Calculated properties

Crystal	Symmetry	System	Functional	Result
H3Se2	P1, No. 1	under an applied pressure of 3 GPa	HSE06+D3	longest distance from Se to its first shell of neighbours 1.493 Å; change in volume -24.17 %
Bi4Se7S	Cm	-0.8% uniaxial strain along [010]	r2SCAN+D3(BJ)	longest distance from Se to its first shell of neighbours 2.947 Å; mean transverse strain 0.201 %
BiSSbSeTe	Cm, No. 8	biaxially strained by +1% in the (100) plane	r2SCAN+D3(BJ)	longest distance from Se to its first shell of neighbours 3.178 Å; strain normal to the (100) plane -1.038 %